According to SevenNet-0 (machine-learned potential), ordered CdS0.5Se0.5 (space group R-3m) has a unit cell volume (hexagonal axes) of 535.2 Å³ and a number of atoms in the cell of 24. At the MS2 level, La2O2Te (space group I4/mmm) shows a unit cell volume (Z = 2) of 220.0 Å³. According to DFT-r2SCAN, Au3RhLa4 (space group Pmm2) has a unit cell volume (Z = 1) of 214.4 Å³. According to DFT-r2SCAN, Ti5Ge (space group P2_1/m) has a unit cell volume of 198.8 Å³, a number of atoms in the cell of 12 and a volume per atom of 16.57 Å³.